{"formula": "triclinic C20H30N8O8", "sg": "P-1, #2", "xc": "r2SCAN+rVV10", "ΔH_f [eV per atom]": -0.24}
{"formula": "C9H14Cl4", "sg": "P-1", "xc": "r2SCAN+rVV10", "atomic volume [Å³ per atom]": 10.0}
{"formula": "monoclinic CaMgNbO4F", "sg": "C2/c, #15", "xc": "r²SCAN", "magnitude of C_Q(Mg) [MHz]": 4.08, "highest NQR transition frequency for Mg [MHz]": 1.16, "main component V_zz of the EFG tensor at Nb [×10²¹ V/m²]": 7.85, "quadrupole asymmetry parameter for niobium": 0.81, "magnitude of C_Q(Nb) [MHz]": 60.8, "highest NQR transition frequency for Nb [MHz]": 9.56}
{"formula": "orthorhombic BiCdVO5", "sg": "Pna2_1, #33", "xc": "r²SCAN", "energy above the hull (EAH) [meV per atom]": 0.0, "E_coh [eV per atom]": 4.72, "calculated density [g/cm³]": 6.54, "formation enthalpy with spin-orbit coupling [eV per atom]": -1.881}
{"formula": "rhombohedral Hf3SeS5", "sg": "R3, #146", "xc": "optPBE-vdW", "atomic volume [Å³ per atom]": 23.7}
{"formula": "rhombohedral Cu3VTe3S", "sg": "R3m, #160", "case": "vanadium-on-copper antisite defect", "xc": "r2SCAN with HSE06 band edges", "(+1/0) donor level above the valence band [eV]": 0.26, "(+1/0) donor level below the conduction band [eV]": 0.79, "(0/-1) acceptor level above the valence band [eV]": 0.79, "(0/-1) acceptor level below the conduction band [eV]": 0.26}
{"formula": "orthorhombic CaCu2O3", "sg": "Pmmn, #59", "case": "at T = 600 K", "xc": "r²SCAN", "a-axis lattice thermal conductivity [W m⁻¹ K⁻¹]": 5.0, "lattice thermal conductivity along [010] [W m⁻¹ K⁻¹]": 4.8, "LTC along the c-axis [W m⁻¹ K⁻¹]": 1.8}
{"formula": "monoclinic NaP2Po", "sg": "P2_1/m, #11", "xc": "r2SCAN+rVV10", "energy above the hull (EAH) [meV per atom]": 21, "E_coh [eV per atom]": 3.02, "calculated density [g/cm³]": 4.68, "formation enthalpy with spin-orbit coupling [eV per atom]": -0.329}
{"formula": "trigonal SrHgUBr6", "sg": "P-31c, #163", "xc": "r2SCAN+rVV10", "energy above the hull (EAH) [meV per atom]": 111, "E_coh [eV per atom]": 3.55, "calculated density [g/cm³]": 4.66, "formation enthalpy with spin-orbit coupling [eV per atom]": -1.565}
{"formula": "CoPdSe4", "sg": "P2/m", "xc": "r2SCAN+rVV10", "resistivity × MFP, worst axis [×10⁻¹⁶ Ω m²]": 41.0}
{"formula": "film of TlInS2(0001) on LiI(111)", "xc": "r2SCAN+rVV10", "interfacial work of separation [J/m²]": 0.23, "shortest nearest-neighbour distance across the interface [Å]": 2.77, "dipole-induced potential shift at the interface [eV]": -0.03}
{"formula": "6H-perovskite Ba3MgSb2O9", "xc": "r2SCAN+SOC", "valence-band spin-splitting energy [meV]": 0.00, "α (VB spin splitting) [eV Å]": 0.00, "conduction-band spin splitting [meV]": 0.00, "k-linear conduction-band spin-splitting coefficient [eV Å]": 0.00}
{"formula": "monoclinic In3AsTeSe2", "sg": "Cm, #8", "xc": "r2SCAN and r2SCAN+rVV10", "low-frequency dielectric constant": 13.0}
{"formula": "triclinic C10H10Cl6CoN2", "sg": "P-1, #2", "xc": "r2SCAN+rVV10", "energy separation to the next valence band of the same spin [eV]": 0.00, "absolute VBM↑–VBM↓ separation [eV]": 0.91}
{"formula": "CrSnO4", "sg": "P21/c", "case": "at 300 K", "xc": "r2SCAN+U", "third-order anharmonic force in classically sampled thermal configurations as a percent of the harmonic force": 13, "percent 4-phonon contribution to τ⁻¹ of heat-carrying phonons": 3, "Wigner coherence term as a percentage of total κ_L": 2}
{"formula": "Mn2Fe5AlB2", "sg": "P4/mbm", "xc": "r²SCAN", "Mn local moment [μ_B]": 3.57}